Within PBEsol+D3(BJ), BiMg2SbSr (Cmcm, no. 63) (remark: doubtful: the cell and its end members may not have kept one structure) is found to have a mixing energy relative to SrMg2Bi2 and SrMg2Sb2 in the I4/mmm structure of 1.065 meV/atom.